Calculations on the Hf_Ge–Y_Ge center in alpha-quartz germanium dioxide (space group P3_121, no. 152) with DFT (r2SCAN) (remark: Hf_Ge–Y_Ge(-1) is lower with its parts further apart; Y_Ge can rearrange into a lower defect) yield a binding energy of the complex (> 0 is attractive) for Hf_Ge^× + Y_Ge′ ⇌ (Hf_Ge–Y_Ge)′ of -0.20 eV.